Computed values

TiFeCoAl (F-43m, No. 216); HSE; calculated E_g^dir: 1.45 eV
LuBO₃ (C2/c, No. 15); HSE; calculated E_g^dir: 6.82 eV
Ba₄P₂O (I4mm, No. 107); HSE; calculated E_g^dir: 1.27 eV; calculated band gap in the presence of spin-orbit coupling: 1.25 eV
BaMn₂V₂O₈ (I4₁/acd, No. 142); HSE; calculated E_g^dir: 3.54 eV
RbIn4I5 (I4/m); HSE; calculated E_g^dir: 2.16 eV; calculated band gap in the presence of spin-orbit coupling: 2.09 eV; calculated direct band gap with SOC: 2.09 eV
wurtzite BeO (P6₃mc, No. 186), on the r2SCAN structure; an optimally tuned hybrid; calculated E_g^dir: 11.45 eV [expt.: band gap 10.63 eV (wurtzite, 77 K, direct)]
KGaSb₄ (Pnma, No. 62); HSE; calculated E_g^dir: 0.76 eV
Cs2LiAlAs2 (P-4m2); HSE; calculated E_g^dir: 1.15 eV
RbHfF₅ (Cmce, No. 64); HSE; calculated E_g^dir: 9.13 eV
Ba₃ScBi₃ (P2₁/c, No. 14); HSE; calculated E_g^dir: 1.53 eV; calculated band gap in the presence of spin-orbit coupling: 1.25 eV; calculated direct band gap with SOC: 1.28 eV
ZnSeO3 (Pbca); HSE; calculated E_g^dir: 5.75 eV
Sr₃As₄ (Fdd2, No. 43); HSE; calculated E_g^dir: 1.40 eV
AgVBr₄ (C2/c, No. 15); r2SCAN+U+rVV10; calculated E_g^dir: 0.94 eV
V4O7F5 (P1); HSE; calculated E_g^dir: 2.33 eV
ZrW2O8 (P213), on the r2SCAN structure; HISS; calculated E_g^dir: 6.05 eV [expt.: band gap 4.0 eV (powder)]
CsMnAs (P4/nmm, No. 129); HSE; calculated E_g^dir: 1.63 eV